1. HfZrMoRh (F-43m): GGA-PBEsol lowest optical phonon at the zone centre (negative if imaginary) 157.8 cm⁻¹, electron-phonon coupling constant λ 0.415, electrons' mean free path at 300 K 7.890 nm
2. Cd2AsBr (I-42d): HSE06 hybrid DFT lowest optical phonon at the zone centre (negative if imaginary) 27.61 cm⁻¹
3. intermetallic MgYZn2Ga (I-4m2, tetragonal), constrained to the MgYZn2Pb lattice: r2SCAN meta-GGA lowest optical phonon at the zone centre (negative if imaginary) 65.17 cm⁻¹
4. Mg2Cd5STe6 (R3m, rhombohedral): GGA-PBEsol lowest optical phonon at the zone centre (negative if imaginary) 16.39 cm⁻¹
5. lead gallium oxide Pb3Ga2O6 (I4/mmm, tetragonal): DFT-LDA lowest optical phonon at the zone centre (negative if imaginary) -66.35 cm⁻¹, mean electronic relative permittivity 7.369, long-wavelength refractive index (mean over directions) 2.715
6. PbCdBr2I2 (C2/m, monoclinic), shear strain of +2.25% between the [010] and [001] directions: rVV10 lowest optical phonon at the zone centre (negative if imaginary) 29.45 cm⁻¹
7. Ca2ZnAuN (P4/mmm): HSE06 hybrid DFT lowest optical phonon at the zone centre (negative if imaginary) 46.83 cm⁻¹
8. rubidium lanthanum bismuth telluride Rb2LaBiTe4 (P2/m, monoclinic), constrained to the Cs2LaBiTe4 lattice: GGA-PBEsol lowest optical phonon at the zone centre (negative if imaginary) 31.76 cm⁻¹, mean electronic relative permittivity 7.990, long-wavelength refractive index (mean over directions) 2.827
9. C6H13ClN2 (Cmc21), at 2 GPa: MACE-MPA-0+D3(BJ) (machine-learned potential) (remark: doubtful: it relaxed to a cell whose proportions differ from the given one's by over 8%) lowest optical phonon at the zone centre (negative if imaginary) -134.3 cm⁻¹
10. intermetallic BaHgIn3 (I-4m2, tetragonal): GGA-PBEsol lowest optical phonon at the zone centre (negative if imaginary) 22.30 cm⁻¹
11. cobalt nitride Co2N (Pnnm, orthorhombic), shear strain of +3.6% between the [010] and [100] directions: HISS (remark: doubtful: it relaxed to a cell whose proportions differ from the given one's by over 8%) lowest optical phonon at the zone centre (negative if imaginary) -851.8 cm⁻¹
12. intermetallic Au2PdCuIn2 (C2, monoclinic): r2SCAN meta-GGA lowest optical phonon at the zone centre (negative if imaginary) 32.45 cm⁻¹